First-principles data

formula; symmetry; method; magnetic moment per formula unit [μB]
MnFeNi6; P4/mmm; DFT (LDA); 9.37